Simulation summary

Cu2BiLa3O8 in P4mm; r2SCAN+U; EFG tensor eigenvalue V_zz for Bi: -2.32 ×10²¹ V/m²; EFG asymmetry parameter η at the Bi site: 0.00; Bi quadrupolar coupling constant C_Q (absolute value): 23.6 MHz; frequency of the uppermost Bi NQR line: 3.94 MHz
MoNiRu in Cmcm; r²SCAN; bulk modulus B_0: 280 GPa
RuCa4O6 in R-3c; PBEsol+DMFT at 600 K; spectral weight on magnetic ions normalised to the total at the poorer edge of the DMFT energy gap, assigned 0 if there is no gap or a broad band sets it: 70 %; Z_DMFT: 0.00
Tl2Y6N in Fm-3m; r²SCAN; bulk modulus B_0: 64 GPa
Nb10Ge7 in P-31m; r²SCAN; plasma frequency along the a axis: 2.8 eV; ħω_p,c: 2.6 eV
Al3Ga4AuCa2 in P-4m2; r²SCAN; ρ × λ (worst axis): 76.4 ×10⁻¹⁶ Ω m²
scheelite-type PbWO4 in I41/a, on the r2SCAN structure; G0W0 from r2SCAN, plus r2SCAN's shift by spin-orbit coupling; calculated energy band gap: 4.84 eV; vs experimental value: band gap = 3.9 eV (scheelite)
P3121 Se(10-10) on P63/mmc LiNbO2(0001); r2SCAN+rVV10; W_sep: 0.67 J/m²; shortest interfacial contact distance: 2.64 Å; interface dipole potential step ΔV: 2.87 eV
AgCu2Y2 in P4/mbm; r²SCAN; spectral reflectance R(λ) at 450 nm: 33 %; spectral reflectance R(λ) at 550 nm: 55 %; spectral reflectance R(λ) at 633 nm: 65 %; spectral reflectance R(λ) at 650 nm: 66 %
stannite GaZn2CuS4; r²SCAN; Zn quadrupolar coupling constant C_Q (absolute value): 0.595 MHz; frequency of the uppermost Zn NQR line: 0.179 MHz; EFG tensor eigenvalue V_zz for Ga: -0.28 ×10²¹ V/m²; EFG asymmetry parameter η at the Ga site: 0.00; Ga quadrupolar coupling constant C_Q (absolute value): 1.15 MHz; frequency of the uppermost Ga NQR line: 0.576 MHz
SmAu3Al7 in R-3c; r²SCAN; unscreened free-carrier plasma energy ħω_p: 3.63 eV; minimum unscreened ħω_p over polarizations: 2.35 eV; lowest plasmon energy: 15.46 eV; solar absorptance α_s (opaque): 43 %; fraction of daylight transmitted by a 10-nm-thick film: 15 %; width of the hyperbolic frequency range: 0.00 eV
cassiterite (SnO2), nitrogen-tantalum pair (N_{O}–Ta_{Sn}); r²SCAN; metastable transition level (5+/4+) above E_v: -0.58 eV; metastable transition level (4+/3+) above E_v: -0.53 eV
V2Ni2SrO8 in I41cd, at 300 K; r2SCAN+U; frequency at 50% cumulative lattice thermal conductivity: 51 cm^-1; frequency at 90% cumulative lattice thermal conductivity: 199 cm^-1
ULiRbCl6 in P-31c; r2SCAN+U shifted to the HSE06 gap; direct-transition absorption onset at α = 1 × 10⁴ cm⁻¹: 3.33 eV; calculated excess of the optical onset over the energy gap: 0.02 eV; direct-transition absorption onset at α = 10 × 10⁴ cm⁻¹: 4.89 eV; direct optical absorption coefficient α at λ = 589 nm: 0.00 per μm; ideal solar cell efficiency for a 0.5 μm thick absorber with direct absorption only: 0.4 %
half-Heusler NiHoSb; r²SCAN; Kurtz–Perry effective second-harmonic generation coefficient d_KP: 171 pm/V; d_max for E(2ω) ∥ E(ω): 234 pm/V; refractive index n: 4.085; Miller's rule coefficient Δ: 0.044 pm/V
NiOs on amorphous HfO2; r²SCAN (remark: a learned potential made the glass; this method failed a lab check: effective work function on HfO₂); eWF: 4.405 eV
ordered MgBr0.5I1.5 in Pm, -3% uniaxial strain along [010]; r2SCAN+rVV10; strain energy E_s: 4.930 meV per atom; uniaxial normal stress (compression negative): -1.629 GPa
Mo(110)/Si3N4(10−10) (β-silicon nitride type); r2SCAN+rVV10 (remark: this method failed its lab check); W_sep: 3.41 J/m²; effective work of adhesion min(W_sep, 2γ_metal): 3.41 J/m²; equilibrium contact angle: 89 °
Cr3Cu2GeS8 in R-3m; r²SCAN; max. atomic-sphere spin moment m_s: 2.68 μB
ScBi3S6 in R-3, (11-20) slab, outermost layer Bi, subsurface S, from the bulk band edges; r2SCAN+rVV10; surface ionisation energy: 5.60 eV
CdNbIr2 in P4/mmm; HSE06; DOS within ~0.2 eV of E_F: 0.468 states/eV per atom; mean magnitude of the group velocity on the Fermi surface: 7.196 10⁵ m/s; G_Hill: 71.65 GPa; Hill-averaged Young's modulus: 190.1 GPa; elastic constant C11: 266.6 GPa; elastic constant C12: 110.0 GPa
YIn2 in Imma; r²SCAN; spectral reflectance R(λ) at 450 nm: 58 %; spectral reflectance R(λ) at 550 nm: 56 %; spectral reflectance R(λ) at 633 nm: 52 %; spectral reflectance R(λ) at 650 nm: 51 %
HfBi2SrS5O in P1; MACE-MPA-0 (machine-learned potential); bulk modulus B_0: 39 GPa
Na3Cu3Sb2 in R-3m; r²SCAN; mean atomic volume: 22.2 Å³ per atom
bixbyite Y2O3, migration of the nickel interstitial, charge state 0; RPA+ on r2SCAN's orbitals (remark: this method missed its lab check); migration energy barrier for 3D percolation: 1.51 eV
ordered CuBr0.5Cl1.5 in C2/m; r2SCAN+U+rVV10; formation energy relative to the convex hull: 8 meV per atom; crystallographic density D_x: 3.93 g/cm3
Cd7S2Se3Te2 in Cm, arsenic atom occupying a tellurium lattice site (site 2 of 2), 1 in 6; HSE06 (remark: doubtful: it includes the strain energy of another functional's geometry); substitution energy: 1.59 eV
VSbF10 in P-1; r2SCAN+rVV10; C24: 0.5 GPa; C25: 0.3 GPa; C26: 1.5 GPa; C34: 2.8 GPa; C35: -0.3 GPa; C36: -0.4 GPa
Lu4Sr3O9 in R3; r²SCAN (remark: signs depend on the cell's orientation); r33 (ionic): -2.39 pm/V; r11 (ionic): 1.25 pm/V; r13 (ionic): -0.53 pm/V; r51 (ionic): -0.22 pm/V; r22 (ionic): 0.09 pm/V; r41 (ionic): 0.08 pm/V
AuPd4Ti in Cmme; r²SCAN; N_3d(E_F) of Ti in states/(eV·Ti atom): 1.17; N_4d(E_F) of Pd in states/(eV·Pd atom): 0.41; N_5d(E_F) of Au in states/(eV·Au atom): 0.16
Cd(XeF2)(BF4)2 in P21/c; r2SCAN+rVV10; C11: 32.2 GPa; C12: 19.5 GPa; C13: 16.6 GPa; C22: 63.2 GPa; C23: 20.1 GPa; C33: 36.9 GPa
rhombohedral CsGeCl3, (11-20) slab, outermost layer Cl, subsurface CsGeCl, from the bulk band edges; r2SCAN+rVV10; surface electron affinity (EA): 3.14 eV